DFT results

At the r2SCAN+U level, monoclinic TiF₃ (titanium trifluoride) (C2/c, monoclinic) shows a percent change in lattice parameter a per 1% change in volume of 0.65, an axial strain εb (%) at a volume strain of 1% of 0.49 and a Δc/c0 in percent at a ΔV/V0 of 1% of 0.11.

At the r2SCAN+rVV10 level, tetragonal V₄S₉Br₄ (P4/nmm, tetragonal) shows a percent change in lattice parameter a per 1% change in volume of 0.29 and a Δc/c0 in percent at a ΔV/V0 of 1% of 0.43.

According to r2SCAN+rVV10, TaNiTe5 (Cmcm) has a percent change in lattice parameter a per 1% change in volume of 0.18, an axial strain εb (%) at a volume strain of 1% of 0.73 and a Δc/c0 in percent at a ΔV/V0 of 1% of 0.09.

At the r2SCAN level, CaTeO4 (Pbcn) shows a percent change in lattice parameter a per 1% change in volume of 0.56, an axial strain εb (%) at a volume strain of 1% of 0.24 and a Δc/c0 in percent at a ΔV/V0 of 1% of 0.20.